Co5 Rh3 in I-4m2 by PET-OMat-S (machine-learned potential) -> unit cell volume 195.4 Å³, number of atoms in the cell 16, volume per atom 12.21 Å³
Sn2 Ti1 V5 in P-4m2 by GGA-PBEsol -> unit cell volume (Z = 1) 120.9 Å³
CuAlO2 in I-42d by r²SCAN -> unit cell volume (Z = 4) 175.0 Å³
Hf1 N8 Ti6 Zr1 in Amm2 by r²SCAN -> unit cell volume 326.1 Å³, number of formula units Z 2